r²SCAN run on CdSc2O4 (Pnma, No. 62) finished: unit cell volume (28 atoms) = 354.2 Å³
PBE run on Cd4Se3S (P-43m, No. 215) finished: conventional cell volume = 231.0 Å³, number of atoms in the cell = 8